{"formula": "AuVZr2", "sg": "No. 123", "xc": "r²SCAN", "conventional cell volume [Å³]": 75.72, "number of atoms in the cell": 4}
{"formula": "TaNi6Sn", "sg": "P4/mmm", "xc": "BEEF-vdW", "conventional cell volume (Z = 1) [Å³]": 102.9, "volume per atom [Å³]": 12.87}
{"formula": "Lu2Fe4GeSiC2", "sg": "Pmma", "xc": "r²SCAN", "conventional cell volume (20 atoms) [Å³]": 266.4}
{"formula": "cubic Sn3Y", "xc": "PBEsol+U", "conventional cell volume [Å³]": 100.2, "number of atoms in the cell": 4}
{"formula": "Au2Li", "sg": "No. 65", "xc": "SevenNet-l3i5 (machine-learned potential)", "conventional cell volume (Z = 2) [Å³]": 109.5}
{"formula": "BiCuAg", "sg": "No. 107", "xc": "HSEsol", "conventional cell volume [Å³]": 116.0, "number of formula units Z": 2}
{"formula": "UNa4O5", "sg": "No. 87", "xc": "r2SCAN+rVV10", "conventional cell volume (20 atoms) [Å³]": 254.6}
{"formula": "In5Au3Ag3Sn", "sg": "No. 156", "xc": "PET-OMat-S (machine-learned potential)", "conventional cell volume [Å³]": 285.7, "number of atoms in the cell": 12}
{"formula": "BiCe2Li6As3", "sg": "No. 8", "xc": "PBEsol", "conventional cell volume [Å³]": 456.5, "number of formula units Z": 2}
{"formula": "Ba2TiSnO6", "sg": "P4/mmm", "xc": "PET-MAD-S 1.6+D3(BJ) (machine-learned potential)", "conventional cell volume [Å³]": 133.3, "number of formula units Z": 1, "volume per atom [Å³]": 13.33}
{"formula": "Pd3Cu", "sg": "Pm-3m", "xc": "MACE-MPA-0 (machine-learned potential)", "conventional cell volume (4 atoms) [Å³]": 58.57, "volume per atom [Å³]": 14.64}
{"formula": "SbSnPS6", "sg": "No. 146", "xc": "MACE-MPA-0 (machine-learned potential)", "conventional cell volume (hexagonal axes, Z = 3) [Å³]": 600.0}
{"formula": "SnGePb4", "sg": "No. 156", "xc": "PBEsol", "conventional cell volume (12 atoms) [Å³]": 442.2}
{"formula": "CuPt7", "sg": "No. 225", "xc": "PET-OMat-S (machine-learned potential)", "conventional cell volume [Å³]": 485.6, "number of formula units Z": 4}
{"formula": "AlGaFe", "sg": "No. 107", "xc": "OFR2", "conventional cell volume (Z = 2) [Å³]": 74.34}
{"formula": "PbRhLa", "sg": "No. 189", "xc": "PBE", "conventional cell volume [Å³]": 219.7, "number of formula units Z": 3}
{"formula": "ZrFeOF5", "sg": "No. 36", "xc": "PBE", "conventional cell volume (32 atoms) [Å³]": 537.9, "volume per atom [Å³]": 16.81}
{"formula": "PdLi2Ba", "sg": "No. 63", "xc": "PET-OMat-S (machine-learned potential)", "conventional cell volume [Å³]": 417.4, "number of formula units Z": 4, "volume per atom [Å³]": 26.09}
{"formula": "YTh3", "sg": "Pm-3m", "xc": "PET-MAD-S 1.6 (machine-learned potential)", "conventional cell volume (4 atoms) [Å³]": 127.2}
{"formula": "Hf5Si3N", "sg": "P63/mcm", "xc": "PBEsol", "conventional cell volume [Å³]": 286.0, "number of atoms in the cell": 18}
{"formula": "Al5In2As7", "sg": "No. 119", "xc": "PET-MAD-S 1.6 (machine-learned potential)", "conventional cell volume (28 atoms) [Å³]": 682.8}
{"formula": "lutetium monoxide (LuO)", "sg": "No. 225", "xc": "r²SCAN", "conventional cell volume (Z = 4) [Å³]": 102.7}
{"formula": "Hf2ZrO", "sg": "C2", "xc": "r²SCAN", "conventional cell volume (16 atoms) [Å³]": 276.9}
{"formula": "SnSi2O6", "sg": "No. 15", "xc": "r²SCAN", "conventional cell volume [Å³]": 436.7, "number of formula units Z": 4}